DFT results

formula, space group, method, result
TaNb5Te6, P-62m, GGA-PBEsol, cell volume V 251.5 Å³; number of atoms in the cell 12
CdCN2, I-4m2, rev-vdW-DF2, cell volume V 136.9 Å³; number of formula units Z 2
LiMgGa₂AlTe₄, P2₁/c, r2SCAN+rVV10, cell volume V 1073 Å³; number of formula units Z 4; volume per atom 29.81 Å³
Ba₄Ca₃MgGe₄, Pm, PET-OMAD-S (machine-learned potential), cell volume V 370.6 Å³; number of formula units Z 1; volume per atom 30.89 Å³